Calculated properties

crystal & space group & theory & result \\
\hline
cubic LiCu2Ge & No. 225 & DFT-r2SCAN & formation energy relative to the convex hull 16 meV atom⁻¹; atomization energy per atom 3.48 eV per atom; Fermi-level density of states 0.23 per eV per atom; Sommerfeld constant without mass enhancement 2.12 mJ/(mol K²); ρ_calc 6.91 g/cm3 \\
Y2AgGa3 & Fmmm & DFT-r2SCAN & formation energy relative to the convex hull 18 meV atom⁻¹; atomization energy per atom 3.93 eV per atom; Fermi-level density of states 0.48 per eV per atom; Sommerfeld constant without mass enhancement 6.72 mJ/(mol K²); ρ_calc 6.57 g/cm3 \\
cubic ZrFe4Ag & No. 216 & DFT-r2SCAN & formation energy relative to the convex hull 108 meV atom⁻¹; atomization energy per atom 4.54 eV per atom; Fermi-level density of states 0.30 per eV per atom; Sommerfeld constant without mass enhancement 4.26 mJ/(mol K²); ρ_calc 8.18 g/cm3 \\
HfTiMoCu & P4mm & DFT-r2SCAN & formation energy relative to the convex hull 35 meV atom⁻¹; atomization energy per atom 5.26 eV per atom; Fermi-level density of states 0.86 per eV per atom; Sommerfeld constant without mass enhancement 8.12 mJ/(mol K²); ρ_calc 9.82 g/cm3; SOC-corrected formation energy -0.117 eV per atom \\
tetragonal ZrTi2Zn & No. 123 & DFT-r2SCAN & formation energy relative to the convex hull 59 meV atom⁻¹; atomization energy per atom 4.23 eV per atom; Fermi-level density of states 0.73 per eV per atom; Sommerfeld constant without mass enhancement 6.92 mJ/(mol K²); ρ_calc 5.90 g/cm3 \\
cubic Sr2ErReO6 & No. 225 & DFT-r2SCAN & formation energy relative to the convex hull 44 meV atom⁻¹; Fermi-level density of states 0.33 per eV per atom; Sommerfeld constant without mass enhancement 7.8 mJ/(mol K²); ρ_calc 7.46 g/cm3; net moment of the non-4f electrons 2 μB per formula unit; SOC-corrected formation energy -2.892 eV per atom \\
Sr3LaMn4O12 & P-42m & r²SCAN+U & formation energy relative to the convex hull 10 meV atom⁻¹; Fermi-level density of states 0.10 per eV per atom; Sommerfeld constant without mass enhancement 4.8 mJ/(mol K²); ρ_calc 5.99 g/cm3 \\
orthorhombic Sr2AgGe2Si & No. 69 & DFT-r2SCAN & formation energy relative to the convex hull 3 meV atom⁻¹; atomization energy per atom 3.72 eV per atom; Fermi-level density of states 0.14 per eV per atom; Sommerfeld constant without mass enhancement 1.92 mJ/(mol K²); ρ_calc 5.10 g/cm3 \\
LiBa3Os2O9 & P63/mmc & DFT-r2SCAN & formation energy relative to the convex hull 15 meV atom⁻¹; atomization energy per atom 5.49 eV per atom; Fermi-level density of states 0.30 per eV per atom; Sommerfeld constant without mass enhancement 10.5 mJ/(mol K²); ρ_calc 7.60 g/cm3; SOC-corrected formation energy -2.194 eV per atom \\
HfSbSe4 & C2/m & r²SCAN+rVV10 & formation energy relative to the convex hull 48 meV atom⁻¹; atomization energy per atom 4.23 eV per atom; Fermi-level density of states 0.33 per eV per atom; Sommerfeld constant without mass enhancement 4.68 mJ/(mol K²); ρ_calc 6.48 g/cm3; SOC-corrected formation energy -0.845 eV per atom \\
monoclinic ZrTeSeS & No. 11 & r²SCAN+rVV10 & formation energy relative to the convex hull 53 meV atom⁻¹; atomization energy per atom 4.77 eV per atom; Fermi-level density of states 0.06 per eV per atom; Sommerfeld constant without mass enhancement 0.52 mJ/(mol K²); ρ_calc 5.58 g/cm3; SOC-corrected formation energy -1.207 eV per atom \\
hexagonal GdAuSi & No. 194 & DFT-r2SCAN & formation energy relative to the convex hull 0.0 meV atom⁻¹; atomization energy per atom 4.92 eV per atom; Fermi-level density of states 0.34 per eV per atom; Sommerfeld constant without mass enhancement 2.43 mJ/(mol K²); ρ_calc 9.98 g/cm3; SOC-corrected formation energy -0.912 eV per atom \\
tetragonal Ca2RuZnN & No. 123 & DFT-r2SCAN & formation energy relative to the convex hull 86 meV atom⁻¹; atomization energy per atom 3.84 eV per atom; Fermi-level density of states 0.44 per eV per atom; Sommerfeld constant without mass enhancement 5.25 mJ/(mol K²); ρ_calc 4.62 g/cm3 \\
orthorhombic ScNiC2 & No. 38 & DFT-r2SCAN & formation energy relative to the convex hull 0.0 meV atom⁻¹; atomization energy per atom 6.37 eV per atom; Fermi-level density of states 0.29 per eV per atom; Sommerfeld constant without mass enhancement 2.72 mJ/(mol K²); ρ_calc 5.01 g/cm3 \\
orthorhombic NiPd5Zn6 & No. 65 & DFT-r2SCAN & formation energy relative to the convex hull 17 meV atom⁻¹; atomization energy per atom 3.35 eV per atom; Fermi-level density of states 0.22 per eV per atom; Sommerfeld constant without mass enhancement 6.1 mJ/(mol K²); ρ_calc 10.03 g/cm3 \\
tetragonal La3Au2 & No. 127 & DFT-r2SCAN & formation energy relative to the convex hull 36 meV atom⁻¹; atomization energy per atom 4.43 eV per atom; Fermi-level density of states 1.06 per eV per atom; Sommerfeld constant without mass enhancement 12.50 mJ/(mol K²); ρ_calc 9.21 g/cm3; SOC-corrected formation energy -0.729 eV per atom \\
LuOsB4 & Pbam & DFT-r2SCAN & formation energy relative to the convex hull 4 meV atom⁻¹; atomization energy per atom 6.84 eV per atom; Fermi-level density of states 0.14 per eV per atom; Sommerfeld constant without mass enhancement 1.98 mJ/(mol K²); ρ_calc 11.44 g/cm3; SOC-corrected formation energy -0.630 eV per atom \\
cubic AgNiCo4S8 & No. 216 & DFT-r2SCAN & formation energy relative to the convex hull 29 meV atom⁻¹; atomization energy per atom 4.03 eV per atom; Fermi-level density of states 0.35 per eV per atom; Sommerfeld constant without mass enhancement 11.3 mJ/(mol K²); ρ_calc 5.02 g/cm3 \\
monoclinic Y2Ni3Al9 & No. 15 & DFT-r2SCAN & formation energy relative to the convex hull 14 meV atom⁻¹; atomization energy per atom 4.48 eV per atom; Fermi-level density of states 0.43 per eV per atom; Sommerfeld constant without mass enhancement 14.1 mJ/(mol K²); ρ_calc 4.50 g/cm3 \\
monoclinic La3BiNSe & No. 11 & r²SCAN+rVV10 & formation energy relative to the convex hull 117 meV atom⁻¹; atomization energy per atom 5.44 eV per atom; Fermi-level density of states 0.49 per eV per atom; Sommerfeld constant without mass enhancement 6.90 mJ/(mol K²); ρ_calc 6.41 g/cm3; SOC-corrected formation energy -1.651 eV per atom \\
BaMgGa2Sn2 & P-3m1 & DFT-r2SCAN & formation energy relative to the convex hull 71 meV atom⁻¹; atomization energy per atom 3.04 eV per atom; Fermi-level density of states 0.25 per eV per atom; Sommerfeld constant without mass enhancement 3.54 mJ/(mol K²); ρ_calc 5.57 g/cm3; SOC-corrected formation energy -0.383 eV per atom \\
ZrTi2NiIr2Al3 & Amm2 & DFT-r2SCAN & formation energy relative to the convex hull 52 meV atom⁻¹; atomization energy per atom 5.82 eV per atom; Fermi-level density of states 0.18 per eV per atom; Sommerfeld constant without mass enhancement 3.87 mJ/(mol K²); ρ_calc 8.51 g/cm3; SOC-corrected formation energy -0.844 eV per atom \\
Ca2Ni4ZnGe3 & P-4m2 & DFT-r2SCAN & formation energy relative to the convex hull 19 meV atom⁻¹; atomization energy per atom 4.08 eV per atom; Fermi-level density of states 0.58 per eV per atom; Sommerfeld constant without mass enhancement 13.6 mJ/(mol K²); ρ_calc 6.17 g/cm3 \\
SrIr2InSn & P4/nmm & DFT-r2SCAN & formation energy relative to the convex hull 0.0 meV atom⁻¹; atomization energy per atom 4.82 eV per atom; Fermi-level density of states 0.39 per eV per atom; Sommerfeld constant without mass enhancement 4.55 mJ/(mol K²); ρ_calc 10.56 g/cm3; SOC-corrected formation energy -0.461 eV per atom \\